First-principles data

When Nb2Fe2BiSb (Pm) is calculated with r²SCAN shifted to the HSE06 gap, the refractive index at 589 nm (at 37° from a) is 6.28, the refractive index at 589 nm (along b) is 6.29 and the refractive index at 589 nm (at 18° from c) is 6.32.
When C9H14ClNO6 (C2/c, no. 15) is calculated with r²SCAN+rVV10 shifted to the HSE06 gap, the refractive index at 589 nm (at 44° from a) is 1.52, the refractive index at 589 nm (along b) is 1.83 and the refractive index at 589 nm (at 32° from c) is 1.86.
We ran r²SCAN+U shifted to the HSE06 gap on Mn3V2O8 (I-4, no. 82) and found that its refractive index at 589 nm (across c) is 2.38 and its refractive index at 589 nm (along c) is 2.25.
We ran r²SCAN+U+rVV10 shifted to the HSE06 gap on Na2Ag2MnCl6 (C2/m, no. 12) and found that its refractive index at 589 nm (at 11° from a) is 1.83, its refractive index at 589 nm (along b) is 1.85 and its refractive index at 589 nm (at 31° from c) is 1.85.
We ran r²SCAN shifted to the HSE06 gap + spin-orbit coupling on PbInAlCl6 (P312) and found that its refractive index at 589 nm (across c) is 2.04 and its refractive index at 589 nm (along c) is 1.95.
We ran r²SCAN+U shifted to the HSE06 gap on Na4AlV3O8 (C2/m, no. 12) and found that its refractive index at 589 nm (nearly perpendicular to the ab plane) is 1.81, its refractive index at 589 nm (at 8° from a) is 1.96 and its refractive index at 589 nm (along b) is 2.17.
We ran r²SCAN shifted to the HSE06 gap on Cu3(PO4)F3 (R3, no. 146) and found that its refractive index at 589 nm (across c) is 1.67 and its refractive index at 589 nm (along c) is 1.73.
When Gd7Ti8O26 (P1, no. 1) is calculated with r²SCAN+U shifted to the HSE06 gap, the refractive index at 589 nm (at 22° from a) is 2.28, the refractive index at 589 nm (at 28° from c) is 2.29 and the refractive index at 589 nm (at 19° from b) is 2.38.